First-principles data

With r²SCAN, we obtain for monoclinic BaErReN₄ in P2₁/m, No. 11 a cell volume V (Z = 2) of 244.3 Å³. With GGA-PBEsol, we obtain for NiAs-type PtSb in P6₃/mmc, No. 194 a unit cell volume of 82.40 Å³ and a number of formula units Z of 2. With r²SCAN, we obtain for monoclinic NiAgCu₂ in P2/m, No. 10 a conventional cell volume of 50.79 Å³ and a number of atoms in the cell of 4. Calculations on monoclinic Ta₂CuPdAl₂ in C2/m, No. 12 with HSE yield a cell volume (12 atoms) of 179.6 Å³. Calculations on monoclinic Ta₃Te₄Se₂ in C2/m, No. 12 with r²SCAN+rVV10 yield a unit cell volume of 456.7 Å³ and a number of formula units Z of 2. Calculations on tetragonal ScInAl₂N₄ in P4mm, No. 99 with GGA-PBEsol yield a conventional cell volume of 82.39 Å³ and a number of formula units Z of 1. Calculations on monoclinic Be₈Se₃S₅ in Cm, No. 8 with HSE yield a volume of the unit cell of 489.9 Å³, a number of formula units Z of 2 and a volume per atom of 15.31 Å³. Calculations on monoclinic Tl₈W₃O₁₃ in P2, No. 3 with r²SCAN yield a conventional cell volume of 469.4 Å³, a number of atoms in the cell of 24 and a volume per atom of 19.56 Å³.